Calculated properties

According to HSE06, a (11$\bar{2}$0)-oriented trigonal Zn$_3$CdSe$_2$Te$_2$ surface [P3m1] (6.3 Å film) has a surface ionization potential (IP) of 6.12 eV.
According to r2SCAN, orthorhombic GaInZn$_2$ [Cmcm] has a zinc electric field gradient (V$_{zz}$) of -2.90 ×10²¹ V/m², a Zn quadrupolar asymmetry parameter η$_Q$ of 0.11, an absolute value of eQV_zz/h at the zinc nucleus of 8.55 MHz, a max. NQR freq. (Zn) of 2.56 MHz, an indium electric field gradient (V$_{zz}$) of 3.47 ×10²¹ V/m² and an In quadrupolar asymmetry parameter η$_Q$ of 0.93.
At the r2SCAN+rVV10 level, monoclinic Au$_2$SrGeSe$_2$S$_2$ [C2] shows an energy offset between the first and second valence bands of 0.94 eV.
At the r2SCAN shifted to the HSE06 gap level, trigonal TaNpNaO$_6$ [P$\bar{3}$1c] shows a refractive index at 589 nm (E ⊥ c) of 2.18 and a refractive index n$_c$ at 589 nm of 1.86.
According to r2SCAN+rVV10, a-Si$_{0.93}$Al$_{0.07}$O$_{1.045}$N$_{0.614}$ (remark: a learned potential made the glass) has a mass per unit volume of 2.593 g/cc, a Young's modulus of 133.555 GPa, an average cation coordination of 3.996, an avg. bond length of 1.685 Å and a formation energy relative to the pure elements of -2.170 eV per atom.
According to r2SCAN, orthorhombic EuSeO$_3$Cl [Pnma] (at 300 K) has a percentage ratio of third-order to harmonic forces under classical thermal sampling of 17, a percent 4-phonon contribution to τ⁻¹ of heat-carrying phonons of 37 and a coherence contribution to lattice thermal conductivity in percent of 25.
At the r2SCAN level, Y2MnGaC [P4/mmm] shows an average Bader charge of Y of 1.64 e, an average Bader charge of Mn of 0.36 e, an average Bader charge of Ga of -1.61 e and an average Bader charge of C of -2.04 e.
At the r2SCANh level, orthorhombic Ti$_3$Mg$_2$O$_8$ [Pmn2$_1$] shows a calculated energy band gap of 4.12 eV.
At the r2SCANh level, cubic Sb$_{12}$SiO$_{20}$ [I23] (remark: without LO-TO splitting) shows a highest phonon wavenumber at q = 0 (without LO–TO splitting) of 850 cm⁻¹.
At the r2SCAN level, monoclinic PtMg$_2$Ca$_8$ [C2/m] (remark: metallic, and in good metals electrons carry most of the heat) shows a Pugh's ductility index (B/G) of 2.37, a speed of sound (longitudinal) of 3.86 km s⁻¹, a S-wave velocity V$_S$ of 2.01 km s⁻¹, an average speed of sound of 2.25 km s⁻¹, a Debye temperature of 206 K and a κ$_{ph}$,min of 0.42 W/mK.
At the HSE06 + SOC level, monoclinic LaAs$_2$ [P2$_1$/c] shows a smallest eigenvalue of the σ/τ tensor at zero doping and 300 K of 0.00042 ×10¹⁸ per Ω m s, a smallest eigenvalue of the σ/τ tensor at zero doping and 600 K of 0.054 ×10¹⁸ per Ω m s and a smallest eigenvalue of the σ/τ tensor at zero doping and 900 K of 0.38 ×10¹⁸ per Ω m s.
According to r2SCAN + SOC, Ta3VMoSe10 [R3m] has a magnetic anisotropy constant K of -7.69 MJ/m³ and a magnetic anisotropy energy (MAE) of -3.9 meV per magnetic atom.